compound & symmetry & method & min. pitch of two adjacent waveguides operating at 1550 nm [nm] \\
\hline
Ag$_{2}$InGaTe$_{4}$ & I$\bar{4}$ & MPB, on r2SCAN with the gap of HSE06 & 1195 \\